Calculated properties

At the DFT-PBEsol level, TiTaGe2 (space group P4/mmm) shows an electronic density of states near the Fermi level (within about 0.2 eV) of 0.778 states/eV per atom, an intraband plasma frequency ω_p (isotropic average) of 6.143 eV, a basal-plane Drude plasma energy ħω_p of 6.441 eV, an unscreened plasma frequency along c of 5.498 eV, a directionally averaged resistivity–mean free path product of 7.726 10⁻¹⁶ Ω m² and a basal-plane resistivity scaling figure of merit (ρ_0λ) of 7.204 10⁻¹⁶ Ω m².
At the DFT-PBEsol level, Ni3HgSnS2 (space group R-3m, No. 166) shows a room-temperature resistivity of 44.1 μΩ-cm.
According to DFT (r2SCAN), Sc4Be3Ge4 (space group Pmm2, No. 25) has a total magnetic moment per atom of 0.00 Bohr magnetons per atom.
At the PBE+D3(BJ) level, a two-dimensional crystal of ordered PtSe0.25S1.75 (space group P3m1, No. 156) (2 layers) shows a cleavage energy of 0.62 J/m2.
According to DFT (r2SCAN), CsTlC4O4 (space group Cm) has a theoretical density of 4.21 g/cm3 and a cohesive energy of 5.34 eV atom⁻¹.
At the DFT (r2SCAN) level, Li2W2CN2 (space group P63/mmc) shows a total magnetic moment per atom of 0.00 Bohr magnetons per atom.
According to VASP (PBEsol), SnSe:Li (N_Li = 10^19.75 cm⁻³, T_growth = 500 °C, anion share = 1) (remark: in holes, at the solubility limit) has a log₁₀(doping limit/cm⁻³) of 20.45.
According to MACE-MPA-0 (machine-learned potential), Mo3Ni (space group Pm-3m, No. 221) has a volume of 14.4 A^3/atom.